At the r²SCAN level, Cu1 Ir4 La2 Si3 in P-4m2 shows a La 5d PDOS at EF (states/eV/La atom) of 0.68, a La 4f PDOS at EF (states/eV/La atom) of 0.092, an Ir 5d PDOS at EF (states/eV/Ir atom) of 0.39, a Cu 3d PDOS at EF (states/eV/Cu atom) of 0.19 and a Si 3p PDOS at EF (states/eV/Si atom) of 0.42. According to r²SCAN, Co13Ga3 in Amm2 has a Co 3d PDOS at EF (states/eV/Co atom) of 0.45, a Ga 4s PDOS at EF (states/eV/Ga atom) of 0.041 and a Ga 4p PDOS at EF (states/eV/Ga atom) of 0.22. According to r²SCAN, Ni1 Ru1 Sc1 Sn1 in F-43m has a Sc 3d PDOS at EF (states/eV/Sc atom) of 0.31, a Ni 3d PDOS at EF (states/eV/Ni atom) of 0.30, a Ru 4d PDOS at EF (states/eV/Ru atom) of 0.50, a Sn 5s PDOS at EF (states/eV/Sn atom) of 0.023 and a Sn 5p PDOS at EF (states/eV/Sn atom) of 0.26. At the r²SCAN level, Sr3Ni2In3 in Cmcm shows a Sr 4d PDOS at EF (states/eV/Sr atom) of 0.35, a Ni 3d PDOS at EF (states/eV/Ni atom) of 0.49, an In 5s PDOS at EF (states/eV/In atom) of 0.036 and an In 5p PDOS at EF (states/eV/In atom) of 0.58. At the r²SCAN level, ScZn11Si in C2/m shows a Sc 3d PDOS at EF (states/eV/Sc atom) of 0.73, a Zn 3d PDOS at EF (states/eV/Zn atom) of 0.007 and a Si 3p PDOS at EF (states/eV/Si atom) of 0.19. At the r²SCAN level, Al1 Pd2 Sn1 in P4/mmm shows a Pd 4d PDOS at EF (states/eV/Pd atom) of 0.12, an Al 3p PDOS at EF (states/eV/Al atom) of 0.18, a Sn 5s PDOS at EF (states/eV/Sn atom) of 0.12 and a Sn 5p PDOS at EF (states/eV/Sn atom) of 0.30. According to r²SCAN, Nb2Ni3Rh3 in Pmmm has a Nb 4d PDOS at EF (states/eV/Nb atom) of 0.16, a Ni 3d PDOS at EF (states/eV/Ni atom) of 0.66 and a Rh 4d PDOS at EF (states/eV/Rh atom) of 0.50. According to r²SCAN, In1 O1 Y3 in C2/c has an Y 4d PDOS at EF (states/eV/Y atom) of 0.51, an In 5s PDOS at EF (states/eV/In atom) of 0.013, an In 5p PDOS at EF (states/eV/In atom) of 0.24 and an O 2p PDOS at EF (states/eV/O atom) of 0.038. According to r²SCAN, In4 Pd2 Zn1 in R-3m has a Pd 4d PDOS at EF (states/eV/Pd atom) of 0.16, a Zn 3d PDOS at EF (states/eV/Zn atom) of 0.008, an In 5s PDOS at EF (states/eV/In atom) of 0.081 and an In 5p PDOS at EF (states/eV/In atom) of 0.45. According to r²SCAN, YNi2Sn in Pmma has an Y 4d PDOS at EF (states/eV/Y atom) of 0.51, a Ni 3d PDOS at EF (states/eV/Ni atom) of 0.52, a Sn 5s PDOS at EF (states/eV/Sn atom) of 0.074 and a Sn 5p PDOS at EF (states/eV/Sn atom) of 0.45. According to r²SCAN, Au1 In1 Y1 Zn1 in F-43m has an Y 4d PDOS at EF (states/eV/Y atom) of 0.39, an Au 5d PDOS at EF (states/eV/Au atom) of 0.051, a Zn 3d PDOS at EF (states/eV/Zn atom) of 0.005, an In 5s PDOS at EF (states/eV/In atom) of 0.070 and an In 5p PDOS at EF (states/eV/In atom) of 0.25. According to r²SCAN, Ni2 Si3 Sr3 in Cmcm has a Sr 4d PDOS at EF (states/eV/Sr atom) of 0.51, a Ni 3d PDOS at EF (states/eV/Ni atom) of 0.50 and a Si 3p PDOS at EF (states/eV/Si atom) of 0.56. According to r²SCAN, Ni3 Rh1 S6 in R3 has a Ni 3d PDOS at EF (states/eV/Ni atom) of 0.26, a Rh 4d PDOS at EF (states/eV/Rh atom) of 0.18 and a S 3p PDOS at EF (states/eV/S atom) of 0.22. According to r²SCAN, Ag1 Ca2 Cu2 in C2/c has a Ca 3d PDOS at EF (states/eV/Ca atom) of 0.39, a Cu 3d PDOS at EF (states/eV/Cu atom) of 0.064 and an Ag 4d PDOS at EF (states/eV/Ag atom) of 0.029.